Calculated properties

- Sb3Se2 (R-3m), -3.6% biaxial strain in (0001), no Poisson relaxation: r2SCAN lowest optical phonon at the zone centre (negative if imaginary) 38.67 cm⁻¹
- Na2LiAg3C6 (R32), uniaxial ε_[11-20] = +2.25%, ε_⊥ = 0: PBEsol lowest optical phonon at the zone centre (negative if imaginary) 35.03 cm⁻¹, mean electronic relative permittivity 3.766, long-wavelength refractive index (mean over directions) 1.940
- SrAgO2 (P4/mmm), uniaxial ε_[001] = +1.6%, ε_⊥ = 0: HSE06 lowest optical phonon at the zone centre (negative if imaginary) 96.85 cm⁻¹
- CsKScBiTe4 (P2/m): r²SCAN+D3(BJ) lowest optical phonon at the zone centre (negative if imaginary) 35.81 cm⁻¹, mean electronic relative permittivity 8.491, long-wavelength refractive index (mean over directions) 2.914
- SrZnSn3 (I4mm): PBEsol lowest optical phonon at the zone centre (negative if imaginary) 41.94 cm⁻¹
- ZnLaRu2Ge2 (P4mm): PBEsol lowest optical phonon at the zone centre (negative if imaginary) 91.31 cm⁻¹
- CsK2AsO4 (I-42m), at 5 GPa: r2SCAN lowest optical phonon at the zone centre (negative if imaginary) 53.35 cm⁻¹, mean electronic relative permittivity 2.676, long-wavelength refractive index (mean over directions) 1.636, birefringence (extraordinary less ordinary index) -0.002
- CdSnGeO4 (Pmc21): HSE06 lowest optical phonon at the zone centre (negative if imaginary) 63.03 cm⁻¹
- Hg6S5Se (C2/m): HSE06 lowest optical phonon at the zone centre (negative if imaginary) -205.9 cm⁻¹
- ZrPd (P4/nmm): PBEsol lowest optical phonon at the zone centre (negative if imaginary) 110.5 cm⁻¹
- NaLiSn2I6 (R3): HISS+SOC lowest optical phonon at the zone centre (negative if imaginary) 28.11 cm⁻¹
- AsSeCl (P3m1): r²SCAN+D3(BJ) lowest optical phonon at the zone centre (negative if imaginary) 92.12 cm⁻¹
- FeBiTe (P21/c): HSE06 (remark: doubtful: the cells may differ in a second way, such as a distortion that only some of them made, so their differences needn't come from the stated change) lowest optical phonon at the zone centre (negative if imaginary) 69.99 cm⁻¹
- Sr3BAsO3 (P63/mmc): PBEsol lowest optical phonon at the zone centre (negative if imaginary) 60.87 cm⁻¹, mean electronic relative permittivity 5.100, mean lattice thermal conductivity at 300 K 2.565 W/(m K), lattice thermal conductivity across the c axis at 300 K 2.671 W/(m K), lattice thermal conductivity along the c axis at 300 K 2.352 W/(m K), mean lattice thermal conductivity at 300 K with a single isotope of each element 2.590 W/(m K)
- Pd3InSnBi (R3), on the lattice of Au3InSnBi: r2SCAN lowest optical phonon at the zone centre (negative if imaginary) 36.33 cm⁻¹
- ordered Cd0.5Mg0.5S0.75Se0.25 (Pmm2): HSE06 lowest optical phonon at the zone centre (negative if imaginary) 47.76 cm⁻¹